Calculated properties

According to r²SCAN, SnCuTi₂ in Pmmn, no. 59 has a unit-cell volume (8 atoms) of 133.4 Å³. At the r²SCAN level, Cu₃KTe₃ in Pm3̄n, no. 223 shows a unit-cell volume of 380.7 Å³ and a number of formula units Z of 2.